{"compound": "Cu₂O(SeO₄)", "space_group": "C2/c", "method": "r²SCAN", "E_hull [meV per atom]": 72, "crystal binding energy relative to isolated atoms [eV/atom]": 3.71, "density [g/cm3]": 5.02}
{"compound": "ordered Ta₁.₇₅Nb₀.₂₅Pt", "space_group": "I4mm", "method": "PET-OMat-S (machine-learned potential)", "GH [GPa]": 66.76, "E_VRH [GPa]": 180.7, "maximum zone-centre phonon frequency ω_max of the modelled cell [cm^-1]": 205.3, "ΔE_mix vs. P4/nmm Nb₂Pt and P4/nmm Ta₂Pt [meV per atom]": -5.323, "Poisson's ratio from the Hill-averaged bulk and shear moduli": 0.353, "polycrystalline longitudinal elastic wave velocity vl [km/s]": 4.163}
{"compound": "Ni₃PdCu", "space_group": "C2/m", "method": "r²SCAN", "Ni 3d projected DOS at the Fermi level (states/eV per Ni atom)": 1.19, "Pd 4d projected DOS at the Fermi level (states/eV per Pd atom)": 0.48, "Cu 3d projected DOS at the Fermi level (states/eV per Cu atom)": 0.26}
{"compound": "Ca₆Tc₂N₆H", "space_group": "R3̄", "method": "r²SCAN", "Tc local moment [μ_B]": 0.10}
{"compound": "Ag3Hg2In3Te8", "space_group": "P-4", "system": "at 300 K", "method": "r²SCAN+rVV10", "lattice contribution to the thermal conductivity along a within one grain of size 100 nm [W/mK]": 0.53, "lattice thermal conductivity κL of an individual 100 nm crystallite along the b axis [W/mK]": 0.53, "lattice thermal conductivity along the c axis within a single 100 nm grain [W/mK]": 0.42}
{"compound": "AgHg₂AlSe₄", "space_group": "I4̄2m", "method": "PBEsol+D3(BJ)", "remark": "doubtful: it includes the strain energy of another functional's geometry", "enthalpy of formation [eV/atom]": -0.30}
{"compound": "YMgZn", "space_group": "P6̄2m", "method": "r²SCAN", "temperature coefficient of resistivity at room temperature [% per K]": 0.35, "electrical resistivity at 77 K [μΩ cm]": 8.4, "ρ_wire (8 nm, 300 K, best of three axes) [μΩ cm]": 31, "electronic mean free path λ at room temperature weighted by contribution to the current [nm]": 4.1, "transport relaxation time τtr (Drude model, 300 K) [fs]": 8.8, "electronic thermal conductivity from the Wiedemann–Franz law at room temperature [W/mK]": 16}
{"compound": "LiSb₃O₄I₂", "space_group": "Amm2", "method": "r²SCAN shifted to the HSE06 gap + spin-orbit coupling", "refractive index na at 589 nm": 2.92, "refractive index along the b axis at 589 nm": 2.94, "c-axis refractive index at 589 nm": 2.70}
{"compound": "Rb₂CdP₂O₇", "space_group": "P2₁/c", "method": "r²SCAN", "elastic tensor component C11 [GPa]": 85.4, "elastic tensor component C12 [GPa]": 31.2, "elastic tensor component C13 [GPa]": 21.4, "elastic tensor component C22 [GPa]": 62.0, "elastic tensor component C23 [GPa]": 19.2, "elastic tensor component C33 [GPa]": 46.0}
{"compound": "Ga₁₀Ge₂O₁₉", "space_group": "Cmc2₁", "method": "r²SCAN", "calculated minimum direct band gap [eV]": 2.55, "calculated SOC-corrected band gap [eV]": 2.51}
{"compound": "NbP₂S₈", "space_group": "P4̄n2", "system": "at T = 600 K", "method": "r²SCAN", "phonon thermal conductivity [W/mK]": 0.94, "isotopically pure κph [W/mK]": 0.95, "lattice thermal conductivity at a grain size of 100 nm [W/mK]": 0.80, "lattice contribution to the thermal diffusivity [mm²/s]": 0.61, "heat capacity at constant volume (Cv) [MJ/(m³ K)]": 1.55, "heat-capacity-weighted anharmonic phonon linewidth as a percentage of frequency": 3.0}
{"compound": "ZnFe₂(SeO₃)₄(010) surface", "space_group": "Pc", "system": "outermost layer 2 O, subsurface Se", "method": "r²SCAN+U", "μ_loc (topmost Fe atoms) [μ_B]": 3.82}
{"compound": "Ca(OH)₂ (0001) deposited on monolayer MoS₂", "method": "r²SCAN+rVV10", "remark": "this method missed its lab check", "total (electronic + ionic) dielectric constant of the film's bulk phase along the interface normal": 4.34, "optical permittivity ε_opt of the film material (bulk crystal, along the film normal)": 2.49}
{"compound": "HgBeTe2", "space_group": "Pmc21", "method": "r²SCAN+rVV10", "one-dimensional rms displacement of Hg atoms at 298 K [Å]": 0.150, "one-dimensional rms displacement of Be atoms at 298 K [Å]": 0.123, "one-dimensional rms displacement of Te atoms at 298 K [Å]": 0.111}
{"compound": "Ca₂PdRhF₈", "space_group": "C2/m", "method": "HSE", "net spin moment [μ_B/atom]": 0.00}
{"compound": "Sr₂La₂MgMnO₈", "space_group": "C2/m", "method": "HSE", "calculated minimum direct band gap [eV]": 2.45}